BaNi2Si2O8 in P-1, triclinic
functional: r2SCAN+U
unit-cell volume: 158.7 Å³
number of atoms in the cell: 13